First-principles data

According to GGA-PBEsol, orthorhombic Mn6MoW2 in Fmmm (remark: doubtful: it relaxed to a cell whose proportions differ from the given one's by over 8%) has a cell volume V of 448.1 Å³ and a number of formula units Z of 4. According to r²SCAN, hexagonal GdRu3Si2 in P6/mmm has a unit cell volume of 96.54 Å³ and a number of formula units Z of 1. According to r²SCAN+rVV10, hexagonal Ca2Pd4Zn3Al3 in P6/mmm has a volume of the conventional unit cell of 208.7 Å³ and a number of formula units Z of 1. According to SevenNet-0 (machine-learned potential), cubic Cs2LiGaF6 in Fm-3m has a unit-cell volume of 654.9 Å³ and a number of atoms in the cell of 40. At the vdW-DF-cx level, In3GaP3As in Pm shows a unit cell volume of 204.1 Å³ and a number of formula units Z of 1. At the DFT-LDA level, trigonal TiWCN in P3m1 shows a unit cell volume of 39.45 Å³, a number of formula units Z of 1 and a volume per atom of 9.863 Å³. At the r²SCAN+SOC level, Cs2PbBrI3 in Immm shows a unit cell volume of 721.6 Å³, a number of formula units Z of 2 and a volume per atom of 51.54 Å³. According to r²SCAN+rVV10, β-V2N in P-31m has a volume of the conventional unit cell (Z = 3) of 92.45 Å³. According to r²SCAN, monoclinic BaPbZnO2Br2 in Cm has a cell volume V of 328.2 Å³ and a number of atoms in the cell of 14. According to PET-OMAD-S (machine-learned potential), TaCuAl in I4mm has a volume of the unit cell (6 atoms) of 86.70 Å³. According to r²SCAN, trigonal HfZrVN3 in P3m1 (remark: doubtful) has a cell volume of 64.90 Å³ and a number of atoms in the cell of 6. At the PET-OMAD-S (machine-learned potential) level, Ir5Ag in P4/mmm shows a unit cell volume of 86.85 Å³ and a number of formula units Z of 1. At the GGA-PBE level, orthorhombic TiNbB4 in Immm shows a unit cell volume of 107.8 Å³, a number of atoms in the cell of 12 and a volume per atom of 8.983 Å³. At the HSE12+SOC level, hexagonal SrCaPt6Ga4 in P6/mmm shows a conventional cell volume (12 atoms) of 215.9 Å³. According to PET-OMAD-S (machine-learned potential), rhombohedral InGaN2 in R3m has a volume of the conventional unit cell (hexagonal axes) of 161.2 Å³ and a number of atoms in the cell of 12. At the GGA-PBEsol level, cubic BaZrO3 in Pm-3m shows a cell volume (Z = 1) of 73.01 Å³. According to B3LYP, B2 ScCu in Pm-3m has a volume of the conventional unit cell of 35.44 Å³, a number of atoms in the cell of 2 and a volume per atom of 17.72 Å³. At the GGA-PBE level, orthorhombic BaCu3O4 in Cmmm shows a cell volume of 247.9 Å³ and a number of atoms in the cell of 16. According to DFT-LDA, rhombohedral MgHgO2 in R-3m has a unit-cell volume (hexagonal axes) of 156.2 Å³, a number of formula units Z of 3 and a volume per atom of 13.02 Å³. At the HSE level, rhombohedral CaLi4Sb2 in R-3m shows a volume of the conventional unit cell (hexagonal axes, 21 atoms) of 455.9 Å³. At the r²SCAN level, tetragonal Ba2InO3Br in P4/nmm shows a unit cell volume of 283.4 Å³ and a number of atoms in the cell of 14. According to r²SCAN+rVV10, monoclinic CoHF3 in P21/c has a volume of the unit cell (Z = 4) of 199.2 Å³. According to r²SCAN, rhombohedral Al(N3)3 in R-3 has a volume of the conventional unit cell (hexagonal axes, Z = 3) of 606.0 Å³ and a volume per atom of 20.20 Å³. According to GGA-PBEsol, orthorhombic Co4CP in Fddd has a volume of the conventional unit cell of 474.6 Å³ and a number of atoms in the cell of 48. According to OFR2, tetragonal Ta3Ni in P4/mmm has a cell volume (Z = 1) of 63.87 Å³. At the r²SCAN-L level, orthorhombic Mg3SSe2 in Immm shows a unit-cell volume (Z = 2) of 230.6 Å³. According to r²SCAN+U, tetragonal Ba3V2O7 in I4/mmm has a unit cell volume of 337.0 Å³ and a number of formula units Z of 2. According to GGA-PBEsol, orthorhombic Sr2Ni4SiGe3 in Amm2 has a cell volume V of 340.3 Å³, a number of formula units Z of 2 and a volume per atom of 17.01 Å³. According to r²SCAN, tetragonal TiSiS4 in I41/amd has a cell volume (Z = 4) of 463.9 Å³. At the MACE-MPA-0 (machine-learned potential) level, orthorhombic CrCo4Ga3 in Pmmm shows a cell volume (Z = 1) of 96.01 Å³ and a volume per atom of 12.00 Å³. According to r²SCAN, SrCa5Zn4 in P4/mmm has a volume of the conventional unit cell of 288.0 Å³ and a number of formula units Z of 1. At the r²SCAN level, hexagonal Ta3Mo3BeSn2 in P-62m shows a unit cell volume (9 atoms) of 152.4 Å³ and a volume per atom of 16.93 Å³.